| formula | symmetry | system | theory | remark | λep | electron mean free path (EMFP) at room temperature [nm] |
|---|---|---|---|---|---|---|
| VNbB2 | Amm2 | - | DFT (r2SCAN) | - | 0.239 | 13.09 |
| Cu3Au-type Ir3V | - | with the lattice vectors of TiIr3 | DFT (PBEsol) | - | 0.312 | 9.218 |
| Ti2NbSb | Ama2 | - | DFT (r2SCAN) | doubtful | 1.378 | 0.914 |
| Ga4ZrSc | F-43m | - | DFT (r2SCAN) | - | 0.143 | 10.64 |
| VWZrN2 | Cc | - | DFT (r2SCAN) | - | 0.548 | 3.026 |
| ZnRh3 | Pm-3m | - | DFT (PBEsol) | - | 0.644 | 4.015 |